Calculated properties

HSE run on monoclinic Ag2TiTe3O12 in C2/m finished: electronic part of the relative permittivity (εel) = 3.80, index of refraction (n) = 1.95, optical birefringence = 0.114, sub-bandgap reflectance = 0.103, optical polarizability = 30.0 Å³ per formula unit
HSE run on cubic MgCd3O4 in P-43m finished: electronic part of the relative permittivity (εel) = 4.00, index of refraction (n) = 2.00, optical birefringence = 0.000, sub-bandgap reflectance = 0.111, optical polarizability = 14.4 Å³ per formula unit